Computed values

rock-salt germanium monoselenide, negative charge carriers (e⁻) / r2SCAN + SOC (remark: The undoped crystal's own electrons and holes change the coefficient by 10 μV/K or more up to 10¹⁹ per cm³ at 300 K, up to 10¹⁹ at 600 K and up to 10²⁰ at 900 K, and the second set's often at heavier doping and lower temperature too. Those values, of which some even have their sign reversed, hang on the gap, and on giving electrons and holes the same relaxation time. r2SCAN usually makes a gap too narrow. HSE06 gives these bands a gap of 0.14 eV) / maximum PF/τ at 300 K with a Seebeck coefficient of at least 100 μV/K in magnitude: 15 ×10¹⁰ W/(m K² s)
hexagonal Mn5Pt (space group #189) / HSE06 / average volume per atom: 11 A^3/atom
BaLa2FeO6 (space group R-3), on the lattice of BaSc2FeO6 / rSCAN / largest local spin magnetic moment μ_spin: 1.817 μB
monoclinic SiTeS (space group #14) / r2SCAN+rVV10 / Si 3p orbital occupancy per atom: 2.3 / Te 5s orbital occupancy per atom: 1.8 / DOS-weighted average of E − E_VBM over occupied Te 5s states: -10.32 eV / Te 5p orbital occupancy per atom: 4.2 / DOS-weighted average of E − E_VBM over occupied Te 5p states: -1.85 eV / S 3p orbital occupancy per atom: 4.5
orthorhombic TiCu6Be6 (space group #71) / r²SCAN / optical reflectivity R at 450 nm: 51 % / optical reflectivity R at 550 nm: 62 % / optical reflectivity R at 633 nm: 66 % / optical reflectivity R at 650 nm: 66 %
tetragonal MgCu2HfTe4 (space group #121) / PBEsol / lowest q = 0 optical phonon frequency ν_opt (minus sign if imaginary): 38.38 cm-1
orthorhombic Cs2V2O6·H2O (space group #57) / r²SCAN (remark: without LO-TO splitting) / highest Γ-point phonon frequency: 3529 cm-1
amorphous Hf0.9Al0.1O0.88N0.72 / r2SCAN+rVV10 (remark: a learned potential made the glass) / electronic dielectric constant: 5.66 / static relative permittivity: 23.8
tetragonal BeCu2GeTe4 (space group #121), lattice fixed to that of BeCu2SiTe4 / PET-OMAD-S (machine-learned potential) / lowest q = 0 optical phonon frequency ν_opt (minus sign if imaginary): 61.66 cm-1
B19 TiNi (space group Pmma) / PBEsol (remark: doubtful: it relaxed to a cell whose proportions differ from the given one's by over 8%) / calculated VBM–CBM gap: 0.0 eV; vs experiment: TiNi (austenite, Pm-3m): band gap 0 eV (metallic, no gap)
orthorhombic AgSn4 (space group #68) / r²SCAN / incompressibility: 57 GPa
rhombohedral HfZn3Ga3 (space group #166), (0001) biaxial strain, ε = -1% / r²SCAN / DOS near E_F (about ±0.2 eV): 0.245 states/eV per atom / energy difference ΔE with respect to the unstrained lattice: 2.613 meV/atom / average in-plane normal stress (+ tensile, − compressive): -2.449 GPa
La3RhIr (space group C2/m) / r²SCAN / plasma frequency: 2.48 eV / Fermi velocity v_F (rms): 3.40 ×10⁵ m/s / ρλ: 28.9 ×10⁻¹⁶ Ω m² / minimum plasma frequency: 2.11 eV / maximum plasma frequency: 2.78 eV / ρλ product along the best axis: 23.7 ×10⁻¹⁶ Ω m²
tetragonal Ca2ScRh5Si2 (space group #127) / r²SCAN / principal component of the electric field gradient at the calcium site: 3.05 ×10²¹ V/m² / quadrupole asymmetry parameter for calcium: 0.50 / magnitude of the Ca quadrupole coupling constant: 3.01 MHz / highest NQR transition frequency for Ca: 0.629 MHz / principal component of the electric field gradient at the scandium site: -0.37 ×10²¹ V/m² / quadrupole asymmetry parameter for scandium: 0.00
half-Heusler lithium zinc arsenide (space group #216) / r²SCAN / high-frequency dielectric constant: 10.2 / ionic part of the relative permittivity: 5.70 / refractive index n: 3.20 / birefringence: 0.000 / electronic zero-frequency reflectivity R(0): 0.274 / electronic polarizability volume: 9.27 Å³ per formula unit
trigonal barium zincate (BaZnO2) (space group #152) / r²SCAN / average on-site IFC (Ba): 103 N/m / average on-site IFC (Zn): 183 N/m / average on-site IFC (O): 137 N/m
NaZn13-type BaCu13 / r²SCAN / absorption cross section per particle volume (C_abs/V) for a small sphere immersed in water, 400 to 700 nm: 22 μm²/μm³ / absorption cross section per particle volume (C_abs/V) for a small sphere immersed in water, 700 to 1350 nm: 4.1 μm²/μm³
orthorhombic Co5NiPt2 (space group #55) / r²SCAN / magnitude of m_s(Co) with SOC: 2.10 μB / magnitude of m_s(Ni) with SOC: 0.87 μB / magnitude of m_s(Pt) with SOC: 0.34 μB / spin contribution to the total magnetic moment with SOC: 11.32 μB per formula unit
(001)-oriented monoclinic CsVSe2 surface (space group #15), thickness t = 10.6 Å / r2SCAN+rVV10 / largest local spin magnetic moment μ_spin: 1.941 μB
IrO2(100)/ZrGeTe4(010) interface / r2SCAN+rVV10 / shortest interatomic distance across the interface: 2.08 angstrom / interface dipole Δ: 1.58 eV
Sc4TiCo5 (space group P4/mmm) / r²SCAN / incompressibility: 111 GPa
trigonal SrYb(OH)2Br2 (space group #156) / r2SCAN shifted to the HSE06 gap / refractive index extrapolated to infinite wavelength: 1.79 / high-frequency dielectric constant: 3.20 / refractive index at 589 nm: 1.86 / optical birefringence (λ → ∞): 0.015 / Δn(589 nm): 0.016 / direct-transition absorption onset at α = 1 × 10⁴ cm⁻¹: 2.45 eV
orthorhombic GaMo3S6 (space group #44) / r²SCAN / effective mass of electrons: 1.10 m_0
orthorhombic CdGaON (space group #29) / HSE06 / calculated VBM–CBM gap: 1.6 eV
tetragonal NdCoGa5 (space group #123) / linear response in r2SCAN / electron-phonon coupling constant: 0.33
tetragonal Na2MnSnSe4 (space group #81), Cu(i)⁰ defect, 32-atom supercell, referenced to the pure elements / LDA (remark: doubtful: it includes the strain energy of another functional's geometry) / defect formation enthalpy ΔH_f: 1.0 eV
monoclinic Cu5In (space group #12) / PET-MAD-S 1.6 (machine-learned potential) / lowest q = 0 optical phonon frequency ν_opt (minus sign if imaginary): 91.05 cm-1
H-phase Ti2CS / r2SCAN0 / Debye characteristic temperature: 783 K; vs experiment: Debye temperature 611 K (211 MAX phase, calorimetric)
cubic NiP4F12 (space group #217) / r2SCAN+rVV10 / average volume per atom: 17 A^3/atom
skutterudite CoAs3 (space group Im-3), Sn on As's site, in the growth that favours it most / r2SCAN with HSE06 band edges / formation energy E_f of the defect with charge 0 for a Fermi level at the top of the valence band: 0.34 eV / formation energy E_f of the defect with charge -1 for a Fermi level at the top of the valence band: 0.34 eV
CsAlAs2Se4S (space group P1) / r²SCAN / average volume per atom: 31 A^3/atom
AgMg3(CO3)4 (space group C2) / r²SCAN / ΔE_f: -1.9 eV/atom